Simulation summary

r²SCAN and r²SCAN+rVV10 gives Ba3TeS2 (P-3m1) a highest longitudinal-optic (LO) polar mode frequency of 237 cm⁻¹.
r²SCAN gives Li10B14O25Cl2 (F23) a highest longitudinal-optic (LO) polar mode frequency of 1425 cm⁻¹.
r²SCAN and r²SCAN+rVV10 predicts that LaYTe3 (Cmcm) has a highest longitudinal-optic (LO) polar mode frequency of 210 cm⁻¹.
r²SCAN+rVV10 and HSE06 gives C2H6MnO6P2 (P-1) a highest longitudinal-optic (LO) polar mode frequency of 3099 cm⁻¹.
r²SCAN+rVV10 and HSE06 predicts that CuAs2F12 (P-1) has a highest longitudinal-optic (LO) polar mode frequency of 792 cm⁻¹.
r²SCAN gives AuSiP (R3m) a highest longitudinal-optic (LO) polar mode frequency of 564 cm⁻¹.
r²SCAN and r²SCAN+rVV10 predicts that ordered In0.875Al0.125Sb (F-43m) has a highest longitudinal-optic (LO) polar mode frequency of 291 cm⁻¹.
r²SCAN and HSE06 predicts that RuBiCaO6 (P-31c) has a highest longitudinal-optic (LO) polar mode frequency of 667 cm⁻¹.
r²SCAN and r²SCAN+rVV10 predicts that AlGa2Sb3 (I-4m2) has a highest longitudinal-optic (LO) polar mode frequency of 341 cm⁻¹.
r²SCAN predicts that SrSiO3 (P212121) has a highest longitudinal-optic (LO) polar mode frequency of 1100 cm⁻¹.
r²SCAN gives pyrochlore Ti2Dy2O7 a highest longitudinal-optic (LO) polar mode frequency of 723 cm⁻¹.
r²SCAN+U and HSE06 gives Sr2MnSn2O8 (C2/m) a highest longitudinal-optic (LO) polar mode frequency of 671 cm⁻¹.
r²SCAN and r²SCAN+rVV10 gives 3R-MoSe2 a highest longitudinal-optic (LO) polar mode frequency of 354 cm⁻¹.
r²SCAN gives Al2Ca3P4 (Pnnm) a highest longitudinal-optic (LO) polar mode frequency of 447 cm⁻¹.
r²SCAN gives ordered CaSe0.5S0.5 (R-3m) a highest longitudinal-optic (LO) polar mode frequency of 318 cm⁻¹.
r²SCAN+U and HSE06 gives layered CrLiO2 a highest longitudinal-optic (LO) polar mode frequency of 726 cm⁻¹.
r²SCAN predicts that Ruddlesden-Popper Ba2ZrO4 (I4/mmm) has a highest longitudinal-optic (LO) polar mode frequency of 643 cm⁻¹.
r²SCAN gives Pd3Ca2O8 (R-3m) a highest longitudinal-optic (LO) polar mode frequency of 665 cm⁻¹.
r²SCAN gives HfCaO3 (R-3) a highest longitudinal-optic (LO) polar mode frequency of 686 cm⁻¹.
r²SCAN and r²SCAN+rVV10 predicts that Sr2OSe (P4/nmm) has a highest longitudinal-optic (LO) polar mode frequency of 496 cm⁻¹.
r²SCAN gives Na3B7O12 (P-1) a highest longitudinal-optic (LO) polar mode frequency of 1526 cm⁻¹.
r²SCAN+U and HSE06 gives Y2MnSbO7 (Imma) a highest longitudinal-optic (LO) polar mode frequency of 756 cm⁻¹.
r²SCAN predicts that YCrO4F (C2/m) has a highest longitudinal-optic (LO) polar mode frequency of 1080 cm⁻¹.
PBEsol+U gives CuSr2O3 (Immm) a highest longitudinal-optic (LO) polar mode frequency of 574 cm⁻¹.